DFT results

Ba8O24Sb4Zr3 in P-3m1, trigonal by hybrid DFT (HSE06) -> cell volume (Z = 1) 565.5 Å³, volume per atom 14.50 Å³
Fe5Co6Si in Immm by DFT (r2SCAN) -> cell volume 271.4 Å³, number of formula units Z 2
CdTiO3 in Pna21 by r²SCANh -> cell volume (20 atoms) 218.6 Å³, volume per atom 10.93 Å³
Li3Ag3Cl5Br in P3m1 by SevenNet-l3i5 (machine-learned potential) -> cell volume (12 atoms) 243.4 Å³
Cl4Si in I-43m, cubic by r²SCAN+D3(BJ) -> cell volume (Z = 2) 320.8 Å³, volume per atom 32.08 Å³
NaCl-type SSr by DFT (r2SCAN) -> cell volume (8 atoms) 220.7 Å³
alpha-Zr in P63/mmc by DFT-PBEsol -> cell volume 44.91 Å³, number of atoms in the cell 2
ε-H2Ti in I4/mmm, tetragonal by PET-OMat-S (machine-learned potential) -> cell volume 43.12 Å³, number of atoms in the cell 6, volume per atom 7.187 Å³
Ge4O4Se5SiTe in C222_1, orthorhombic by DFT (r2SCAN) -> cell volume 1757 Å³, number of atoms in the cell 60
S5SeW3 in Cm, monoclinic by r²SCAN+D3(BJ) -> cell volume 331.7 Å³, number of formula units Z 2
NZr4 in Pm-3m, cubic by SCAN -> cell volume (Z = 1) 94.40 Å³
Cs3Pu2Se6Th in C2/m, monoclinic by r²SCAN+rVV10 -> cell volume 820.6 Å³, number of formula units Z 2
GeTaTi in I4/mmm, tetragonal by MS-PBEl -> cell volume 193.8 Å³, number of atoms in the cell 12, volume per atom 16.15 Å³
AgIr3 in P4/mmm, tetragonal by DFT-PBE -> cell volume (Z = 1) 60.93 Å³
PtAuSn6Bi2 in C2 by DFT-PBEsol -> cell volume (Z = 2) 505.9 Å³
Pt2Sr3 in R-3, rhombohedral by r²SCAN+rVV10 -> cell volume (hexagonal axes) 1311 Å³, number of atoms in the cell 45
Mo3Ni in Pm-3m, cubic by PET-OMat-S (machine-learned potential) -> cell volume (Z = 1) 57.83 Å³
B20Nb7Ti3 in Pmmm, orthorhombic by DFT (r2SCAN) -> cell volume 270.6 Å³, number of atoms in the cell 30
BaMgSe2 in Cm, monoclinic by DFT (LDA) -> cell volume 210.2 Å³, number of formula units Z 2, volume per atom 26.27 Å³
AgAl2CuTe4 in I-42m, tetragonal by DFT-PBEsol -> cell volume (16 atoms) 453.6 Å³
HfPd2Se2Te4 in P3m1, trigonal by PBE+D3(BJ) -> cell volume (9 atoms) 215.0 Å³, volume per atom 23.89 Å³
PbSi53 in F-43m, cubic by r²SCANh -> cell volume (Z = 4) 4400 Å³
CsGaF4 in P4/mmm by PET-MAD-S 1.6+D3(BJ) (machine-learned potential) -> cell volume (6 atoms) 95.75 Å³
Mo2TaW in Fm-3m, cubic by DFT-PBEsol -> cell volume 254.0 Å³, number of atoms in the cell 16